Simulation summary

* NbPt12Al3 [P4/mmm]: r²SCAN unscreened plasma energy of free electrons 2.88 eV, least unscreened plasma energy over polarisations 2.57 eV, sunlight absorbed by an opaque piece 41 %, daylight through a 10 nm film 10 %, width of hyperbolic range 0.00 eV, mean interband ε2 from 800 to 2500 nm 32
* PdSn2O6(100) [P42/mnm]: r²SCAN surface energy 1.53 J/m²
* Gd2Pd2O7 [Fd-3m]: r²SCAN volume 12.2 Å³ per atom
* RbCuPu2Se4 [Cmcm]: r2SCAN+rVV10 distance to the next valence band of its spin 0.03 eV
* Al7BN8 [Cm], holes: PBEsol on HSE06 bands drift mobility at 300 K 56 cm²/(V s), weighted mobility at 300 K 140 cm²/(V s), diffusion coefficient at 300 K 1.4 cm²/s, momentum relaxation time at 300 K 38 fs, acoustic branches share of resistance to nearest 5 percent 25, conductivity mass at 300 K 1.2 m_e
* Cd2Hg2ZnSe5 [Cm], +1.5% biaxial strain in the (001) plane: DFT-LDA energy relative to the unstrained cell 1.992 meV/atom, mean in-plane stress, positive in tension 0.785 GPa
* wurtzite-derived manganese germanium nitride: r2SCAN + SOC magnetic anisotropy constant 0.056 MJ/m³, magnetic anisotropy energy 0.017 meV per magnetic atom
* Ba2NdSbO6 [R-3], F on O's site, in the growth that favours it most: r2SCAN with HSE06 band edges formation energy with Fermi level at valence band top (charge +1) -2.14 eV, formation energy with Fermi level at valence band top (charge 0) 2.46 eV, formation energy with Fermi level at valence band top (charge -1) 6.20 eV
* HgZn2SeTe2 [P3m1]: r2SCAN+D3(BJ)-ATM calculated gap between filled and empty levels 0.073 eV
* Sm4Co3Ga16 [P4/mmm]: r²SCAN reflectance (450 nm) 57 %, reflectance (550 nm) 57 %, reflectance (633 nm) 58 %, reflectance (650 nm) 58 %
* praseodymium oxybromide [P4/nmm], holes: HSE Seebeck coefficient at 300 K (doping 1e+18 per cm³) 728 μV/K, Seebeck coefficient at 300 K (doping 1e+19 per cm³) 530 μV/K, Seebeck coefficient at 300 K (doping 1e+20 per cm³) 332 μV/K, Seebeck coefficient at 300 K (doping 1e+21 per cm³) 136 μV/K
* Ti4Zn3Hg [I4/mmm]: MACE-MPA-0 (machine-learned potential) bulk modulus 117 GPa